Calculated properties

BaTiP2O8 (P-3m1); DFT (PBEsol); volume of the conventional unit cell 167.7 Å³; number of formula units Z 1; volume per atom 13.97 Å³